Simulation summary

Al3SmPb2O8 [Pn-3m] was studied in r2SCAN, where its highest polar LO phonon frequency equals 945 cm-1.
ordered Ba0.5Sr0.5SeO3 [R-3] was studied in PBEsol, where its wavenumber of the lowest-lying optical phonon at the Brillouin zone centre (negative if imaginary) equals 73.31 cm-1.
Within r2SCAN, Sc2CuCsS4 [Cmcm] is found to have a cell volume per atom of 21.9 A^3/atom.
Mg2Sb [I4/mmm] was studied in r2SCAN, where its Mg–Sb nearest-neighbor distance equals 2.90 Å.
Within PBEsol, In8PdY2 [P4/mmm] is found to have a density of electronic states g(E) within roughly 0.4 eV on either side of the Fermi level of 0.362 states/eV per atom.
Ca2CuO3 [Immm] was studied in PBEsol, where its E_f equals -2.26 eV atom⁻¹.
The (11-20) surface of GaRhZr [P-62m] (a half layer of Ga termination above 2 Ga and, on the other side, a half layer of Ga termination above 2 Zr) was studied in r2SCAN, where its mean surface excess energy per unit area equals 1.92 J/m² and its half the trace of the mean surface stress tensor (tensile positive) equals 1.2 N/m.
Within r2SCAN, Gd6RuSi2S14 [P3] is found to have a Si–S nearest-neighbor distance of 2.09 Å, a Ru–S nearest-neighbor distance of 2.47 Å and a Gd–S nearest-neighbor distance of 2.71 Å.
NbZr3C4 [Cmmm] was studied in r2SCAN, where its ratio of absorption cross-section to particle volume for a small sphere suspended in water at wavelengths of 400 to 700 nm equals 11 μm²/μm³ and its ratio of absorption cross-section to particle volume for a small sphere suspended in water at wavelengths of 700 to 1350 nm equals 10 μm²/μm³.
InGeF7 [P21] was studied in r2SCAN, where its highest phonon frequency ω_max equals 724 cm-1, its maximum longitudinal phonon frequency at the Gamma point equals 724 cm-1, its average phonon frequency ⟨ω⟩ equals 311 cm-1, its θD (from mean phonon frequency) equals 598 K, its largest phonon band gap equals 44 cm-1 and its ZPE equals 57.9 meV/atom.
CaSeO3 (calcium selenite) [Pnma] (for T = 600 K) was studied in r2SCAN, where its phonon frequency below which 50% of the heat is carried for a grain size of 100 nm equals 76 cm-1 and its phonon frequency below which 90% of the heat is carried for a grain size of 100 nm equals 206 cm-1.
Tl3VBr7 [C2] was studied in r²SCAN+U+rVV10, where its zz component of the V electric-field-gradient tensor in its principal axis system equals -7.89 ×10²¹ V/m², its V-site field-gradient asymmetry parameter equals 0.03, its absolute value of eQV_zz/h at the vanadium nucleus equals 9.92 MHz and its highest ν_NQR(V) equals 2.13 MHz.
Within HSE06, chromium replacing titanium in TiCaTeO6 [P312] is found to have a charge-state transition level (+/0) referenced to the VBM of 0.97 eV, a charge-state transition level (+/0) under the CBM of 3.32 eV, a charge-state transition level (0/−) referenced to the VBM of 2.37 eV and a charge-state transition level (0/−) under the CBM of 1.92 eV.
Within r2SCAN, Cs3SCl [Pnma] is found to have a shear modulus G of 5 GPa and an elastic modulus of 13 GPa.
ordered GeSe0.25S0.75 [P-1] was studied in r²SCAN+rVV10, where its max. principal κL (300 K, BTE, r2SCAN) equals 7.54 W/mK.
ordered Mg0.5Cd0.25Zn0.25O [I-42m] was studied in r2SCAN, where its surface V_O formation energy equals 3.21 eV.
V3Ni2Rh3 [Pmmm] was studied in r2SCAN, where its (ρλ)_max (worst transport axis) equals 21.3 ×10⁻¹⁶ Ω m².
Sr2Mg(BO3)2 [C2/m] (at 600 K) was studied in r2SCAN, where its phonon thermal conductivity equals 2.4 W/mK, its isotopically pure lattice thermal conductivity equals 2.5 W/mK, its lattice thermal conductivity of a polycrystal with 100 nm grains equals 2.1 W/mK, its lattice thermal diffusivity αL equals 0.76 mm²/s, its CV/V equals 3.17 MJ/(m³ K) and its anharmonic linewidth/frequency (heat-capacity-weighted, %) equals 4.6.
Within PBEsol, AgAlS2 (silver aluminum sulfide) [P4_2/m] is found to have a wavenumber of the lowest-lying optical phonon at the Brillouin zone centre (negative if imaginary) of 37.88 cm-1.
Within r²SCAN+rVV10 shifted to the HSE06 gap, C3H16As2N2O8 [C2/c] is found to have a static refractive index n(0) of 1.61, a high-frequency dielectric constant of 2.60, a real refractive index (589 nm) of 1.63, a zero-frequency electronic birefringence Δn(0) of 0.026, a Δn at 589 nm of 0.026 and an Abbe number of 65.
Y3Pd7P4 [C2/m] was studied in r2SCAN, where its Fermi-level DOS projected onto Y 4d orbitals (per eV per Y atom) equals 0.43, its Fermi-level DOS projected onto Pd 4d orbitals (per eV per Pd atom) equals 0.50 and its Fermi-level DOS projected onto P 3p orbitals (per eV per P atom) equals 0.63.
ordered Cu2GeSe1.5S1.5 [Pmm2] (superlattice with a 2 + 2 repeat) was studied in HSE06 (remark: doubtful: it includes the strain energy of another functional's geometry), where its E_f equals -0.37 eV atom⁻¹.
Within r²SCAN+rVV10, Nb3Rb2Br9 [C2/m] is found to have a zz component of the Rb electric-field-gradient tensor in its principal axis system of -3.88 ×10²¹ V/m², a Rb-site field-gradient asymmetry parameter of 0.60, an absolute value of eQV_zz/h at the rubidium nucleus of 12.5 MHz and a highest ν_NQR(Rb) of 6.63 MHz.
Pd substituting for Ta (site 1 of 2) in 4Hb-TaS2 [P63/mmc] (1 in 12) was studied in LDA, where its density of electronic states g(E) within roughly 0.4 eV on either side of the Fermi level equals 0.521 states/eV per atom.
RuSe4 [C2/m] (ε_biax = +1.5% in the (001) plane) was studied in r²SCAN+rVV10, where its cell volume per atom equals 21.6 A^3/atom.
In6Ca2BaO12 [P-6] was studied in r2SCAN, where its ab-plane hole mass equals 4.8 m₀ and its m*h,∥c equals 5.4 m₀.
C14H20O2 [P-1] was studied in r²SCAN+rVV10, where its C11 equals 16.9 GPa, its C12 equals 12.6 GPa, its C13 equals 13.4 GPa, its C22 equals 22.6 GPa, its C23 equals 14.4 GPa and its C33 equals 17.9 GPa.
Within HSE06, hydrogen at an interstitial site adjacent to lanthanum replacing zirconium in m-zirconia is found to have a pairing energy (EF = Ev + Eg/2, energy cost of separating the pair) of 0.40 eV, a pairing energy (n-type limit, EF = Ec, energy cost of separating the pair) of 0.12 eV and a pairing energy (neutral pair from neutral constituents, energy cost of separating the pair) of 4.67 eV.
TaAlPt4 [F-43m] was studied in MACE-MPA-0 (machine-learned potential), where its cell volume per atom equals 16.5 A^3/atom.
Within r2SCAN, ordered K0.5Li0.5O [P6_3/mmc] is found to have a D_calc of 2.54 g/cc, an E_hull (compound itself excluded from the hull) of 87 meV/atom and a cohesive energy per atom of 3.34 eV atom⁻¹.
Ti2SnS [R3m] was studied in r2SCAN, where its mean net atomic charge of Ti from Bader analysis equals 1.29 e, its mean net atomic charge of Sn from Bader analysis equals -0.90 e and its mean net atomic charge of S from Bader analysis equals -1.68 e.
Within r²SCAN+SOC, ThSc2Na2Te6 [C2/m] is found to have a spin splitting ΔEVB of 0.00 meV, a k-linear spin-splitting coefficient of the valence band of 0.00 eV Å, an energy separation of the spin-split conduction bands of 0.00 meV and a k-linear conduction-band spin-splitting coefficient of 0.00 eV Å.